- CuGd2BaO5 in No. 62: r2SCAN+D4 (remark: in its own antiferromagnetic order) net magnetisation 0.00 μB per formula unit